Calculated properties

* lintisite (Na3LiTi2Si4O14·2H2O): r2SCAN calculated Eg (direct) 4.12 eV
* CdIn2Cl6 in R3: HSE06 calculated Eg (direct) 2.55 eV, calculated energy gap including spin-orbit interaction 1.67 eV
* monoclinic Sc4SeS5 in C2/m: GW (G0W0@r2SCAN) calculated Eg (direct) 1.51 eV, quasiparticle weight at the valence band maximum 0.74, quasiparticle renormalization factor Z at the CBM 0.75, calculated energy gap including spin-orbit interaction 1.48 eV, calculated smallest same-k valence-to-conduction gap with SOC 1.48 eV
* calcium-ferrite-type CaGa2O4: HSE06 calculated Eg (direct) 5.18 eV, calculated energy gap including spin-orbit interaction 5.08 eV
* trigonal Tl3AcAs2O6 in P-3m1: HSE06 calculated Eg (direct) 3.68 eV, calculated energy gap including spin-orbit interaction 3.36 eV, calculated smallest same-k valence-to-conduction gap with SOC 3.46 eV
* orthorhombic Al2GeO5 in Cmcm: r2SCAN calculated Eg (direct) 4.88 eV
* Si7C in P-43m: GW (G0W0@HSE06) calculated Eg (direct) 0.85 eV, quasiparticle weight at the valence band maximum 0.78, quasiparticle renormalization factor Z at the CBM 0.79
* monoclinic PNH3F5 in P21/c: HSE06 calculated Eg (direct) 10.06 eV, calculated energy gap including spin-orbit interaction 10.06 eV
* monoclinic Mn2ThO6 in C2/m: r2SCAN+U calculated Eg (direct) 1.14 eV, calculated energy gap including spin-orbit interaction 1.10 eV
* hexagonal PrCd3P3 in P63/mmc: GW (G0W0@r2SCAN) (remark: 4f levels left out) calculated Eg (direct) 1.40 eV, quasiparticle weight at the valence band maximum 0.77, quasiparticle renormalization factor Z at the CBM 0.77
* orthorhombic Cs2SO4 in Pnma: r2SCANh calculated Eg (direct) 6.94 eV
* orthorhombic K2CdSiO4 in Pca21: r2SCAN+rVV10 calculated Eg (direct) 3.41 eV
* hexagonal Li2Ba2AsP in P-6m2: HSE06 calculated Eg (direct) 1.61 eV, calculated energy gap including spin-orbit interaction 1.54 eV
* tetragonal CuMgInF6 in P42nm: HSE06 calculated Eg (direct) 1.74 eV, calculated energy gap including spin-orbit interaction 1.60 eV, calculated smallest same-k valence-to-conduction gap with SOC 1.70 eV
* trigonal CdMnS2 in P3m1: r2SCAN calculated Eg (direct) 2.14 eV
* monoclinic Cu3Fe(PO4)4 in Pm: HSE06 calculated Eg (direct) 1.20 eV